In the lab, LuN (Fm-3m) shows a density of 11.59 g/cm³ (NaCl type). At the r2SCAN+rVV10 level, NaCl-type lutetium nitride shows a mass density of 11.92 g/cm^3, an E_hull (compound itself excluded from the hull) of -754 meV atom⁻¹ and an E_coh per atom of 6.85 eV per atom.
According to PBE, Cs2HfTe3 (space group C2/m) (no spin) has a mass density of 4.45 g/cm^3 and an E_coh per atom of 3.52 eV per atom.
At the r2SCAN level, Li6PbSi (space group R-3m) shows a mass density of 3.50 g/cm^3, an E_hull (compound itself excluded from the hull) of 48 meV atom⁻¹, an E_coh per atom of 2.41 eV per atom and a density of states at the Fermi level of 0.32 per eV per atom.
At the r2SCAN+U level, K2LiCrF6 (space group Fm-3m) shows a mass density of 3.33 g/cm^3 and an E_hull (compound itself excluded from the hull) of -53 meV atom⁻¹.
In experiments on Cs3MnBr5 (I4/mcm), the density is 3.95 g/cm³ (Cs3CoCl5 type, X-ray density, X-ray powder diffraction). At the r2SCAN+U+rVV10 level, Cs3MnBr5 (space group I4/mcm) shows a mass density of 4.10 g/cm^3 and an E_hull (compound itself excluded from the hull) of 13 meV atom⁻¹.
According to r2SCAN, CsSrBr₃ (cesium strontium bromide) (space group Cmcm, orthorhombic) has a mass density of 3.86 g/cm^3 and an E_coh per atom of 3.58 eV per atom.
At the r2SCAN level, LiMn₃O₄ (space group Immm, orthorhombic) shows a mass density of 4.98 g/cm^3, an E_hull (compound itself excluded from the hull) of 18 meV atom⁻¹, an E_coh per atom of 4.86 eV per atom and a density of states at the Fermi level of 0.15 per eV per atom.
As measured, SnSe (orthorhombic, Pnma) has a density of 6.18 g/cm³. According to HSE06+D3, SnSe (tin selenide) (space group P6₃mc, hexagonal) has a mass density of 6.02 g/cm^3 and an E_hull (compound itself excluded from the hull) of 102 meV atom⁻¹.
At the r2SCAN+U level, FeV₃O₉ (space group P6/mcc, hexagonal) shows a mass density of 2.65 g/cm^3 and an E_hull (compound itself excluded from the hull) of 6 meV atom⁻¹.
Experimentally, BaHgGeSe4 (Ama2) has a density of 5.812 g/cm³ (orthorhombic, 153 K, calculated from lattice parameters, X-ray). At the PBE level, BaHgGeSe₄ (space group Ama2, orthorhombic) shows a mass density of 5.47 g/cm^3, an E_hull (compound itself excluded from the hull) of -18 meV atom⁻¹ and an E_coh per atom of 3.15 eV per atom.
Experiment gives ReO3 (Pm-3m) a density of 7.43 g/cm³. At the r2SCAN level, ReO3 (space group I41/amd) shows a mass density of 7.73 g/cm^3, an E_hull (compound itself excluded from the hull) of 321 meV atom⁻¹ and a density of states at the Fermi level of 0.32 per eV per atom.
According to r2SCAN+rVV10, K₂SrPb (space group P6₃/mmc, hexagonal) has a mass density of 3.50 g/cm^3, an E_hull (compound itself excluded from the hull) of 54 meV atom⁻¹, an E_coh per atom of 2.03 eV per atom and a density of states at the Fermi level of 0.09 per eV per atom.
According to PBEsol, RbAgBr₂ (space group P4/mmm, tetragonal) has a mass density of 4.770 g/cm^3, a mean NN distance of 3.120 Å, an average distance d_avg from Rb to the 6 nearest atoms of 3.132 Å and an average distance d_avg from Ag to the 6 nearest atoms of 3.132 Å.
According to r2SCAN, TiNbBe₄ (space group F4̄3m, cubic) has a mass density of 4.32 g/cm^3, an E_hull (compound itself excluded from the hull) of 30 meV atom⁻¹, an E_coh per atom of 4.60 eV per atom and a density of states at the Fermi level of 0.24 per eV per atom.
According to r2SCAN, Ni₄ZnSb₂ (space group R3m, rhombohedral) has a mass density of 9.07 g/cm^3, an E_hull (compound itself excluded from the hull) of 90 meV atom⁻¹, an E_coh per atom of 3.72 eV per atom and a density of states at the Fermi level of 0.58 per eV per atom.
According to rev-vdW-DF2, ScMoBe₄ (space group P6̄m2, hexagonal) has a mass density of 4.29 g/cm^3 and a density of states at the Fermi level of 0.757 per eV per atom.
At the r2SCAN level, Li₂NiMn₃O₈ (space group R3̄m, rhombohedral) shows a mass density of 4.49 g/cm^3, an E_hull (compound itself excluded from the hull) of 17 meV atom⁻¹ and an E_coh per atom of 4.91 eV per atom.
At the PBE level, K₂FeAlO₄ (space group Pc, monoclinic) shows a mass density of 2.93 g/cm^3, an E_hull (compound itself excluded from the hull) of 67 meV atom⁻¹ and an E_coh per atom of 4.79 eV per atom.
At the r2SCAN level, TiCu2 (space group Cmcm) shows a mass density of 7.38 g/cm^3, an E_hull (compound itself excluded from the hull) of -9 meV atom⁻¹, an E_coh per atom of 4.29 eV per atom and a density of states at the Fermi level of 0.30 per eV per atom.
According to r2SCAN+rVV10, GeBr4 (space group I-43m) has a mass density of 3.32 g/cm^3, an E_hull (compound itself excluded from the hull) of 39 meV atom⁻¹ and an E_coh per atom of 2.63 eV per atom.
According to PBE, ordered Cs₂.₅K₀.₅Au₂ (space group I4/m, tetragonal) has a mass density of 4.38 g/cm^3, an E_hull (compound itself excluded from the hull) of 71 meV atom⁻¹, an E_coh per atom of 1.85 eV per atom and a density of states at the Fermi level of 0.25 per eV per atom.
According to r2SCAN, YCu₂Ag₃ (space group P6/mmm, hexagonal) has a mass density of 8.25 g/cm^3, an E_hull (compound itself excluded from the hull) of 141 meV atom⁻¹, an E_coh per atom of 3.48 eV per atom and a density of states at the Fermi level of 0.51 per eV per atom.
At the r2SCAN+rVV10 level, NaCaP (space group P6̄2m, hexagonal) shows a mass density of 2.32 g/cm^3, an E_hull (compound itself excluded from the hull) of 15 meV atom⁻¹ and an E_coh per atom of 3.27 eV per atom.
At the r2SCAN+rVV10 level, ZnPO₃I (space group P2₁, monoclinic) shows a mass density of 3.73 g/cm^3, an E_hull (compound itself excluded from the hull) of 49 meV atom⁻¹ and an E_coh per atom of 4.35 eV per atom.